Calculated properties

## Y₄SnSiS₂ in I4̄m2, no. 119
MS-PBEl results
cell volume: 396.4 Å³
number of formula units Z: 2

## C14 Mo₂Co₃Si
DFT (PBEsol) results
cell volume (Z = 2): 140.5 Å³

## TiW2Au in P4/nmm
r2SCAN meta-GGA results
cell volume (Z = 4): 263.2 Å³
volume per atom: 16.45 Å³

## NbNiAg in P63/mmc
HSE06 hybrid DFT results
cell volume (6 atoms): 89.09 Å³
volume per atom: 14.85 Å³

## barium copper oxide (Ba₂CuO₃) in Immm, no. 71
PET-OMAD-S (machine-learned potential) results
cell volume: 200.3 Å³
number of atoms in the cell: 12

## Ta-Mn-Ir-Al compound TaMnIrAl in F4̄3m, no. 216
DFT-LDA results
cell volume (Z = 4): 217.1 Å³

## B20 CoGe in P213
PET-OMAD-S (machine-learned potential) results
cell volume (8 atoms): 95.14 Å³
volume per atom: 11.89 Å³

## TlIr₃Sb₂Te₆ in C2/m, no. 12
r2SCAN meta-GGA results
cell volume: 681.8 Å³
number of atoms in the cell: 24